Mg₃Ag₂Zn in P4/mmm | r2SCAN meta-GGA | d_NN(Mg–Zn): 2.84 Å | d_NN(Mg–Ag): 2.85 Å